First-principles data

r2SCAN gives Sn substituting for Ni in Ti2Ni (Fd-3m) (1 in 8) a DOS within ~0.4 eV of E_F of 1.179 states/eV per atom.
r2SCAN predicts that neutral antisite Nb on the Ru sublattice (Nb_Ru) (next to 4 Al, 3 Nb and 1 Ti) in Al3 Nb1 Ru6 Ti2 (P-3m1) (36-atom cell) has a DOS within ~0.4 eV of E_F of 0.523 states/eV per atom.
AM05 gives Mg4Au4Al3Ga (P-43m) a DOS within ~0.4 eV of E_F of 0.375 states/eV per atom.
r²SCAN+D3(BJ)-ATM predicts that RuPt12Pd3 (P4/mmm) has a DOS within ~0.4 eV of E_F of 1.416 states/eV per atom.
r²SCAN+D3(BJ)-ATM gives a neutral vacant Ta site (Va_Ta) in C1 N1 Ta2 (Cmc2_1) (32-atom cell) a DOS within ~0.4 eV of E_F of 0.424 states/eV per atom.
r²SCAN+SOC gives Ca3Ni2Zn2Sb4 (P-3m1) a DOS within ~0.4 eV of E_F of 0.521 states/eV per atom.
HSE06 predicts that a Tl atom occupying a Hg lattice site (Tl_Hg) in Cu2 Ge1 Hg1 Se2 Te2 (C2) (1 in 4) has a DOS within ~0.4 eV of E_F of 0.069 states/eV per atom.
r²SCAN+SOC gives La substituting for Sr (14-fold site) in Sr5As3 (P63/mcm) (1 in 30) a DOS within ~0.4 eV of E_F of 0.252 states/eV per atom.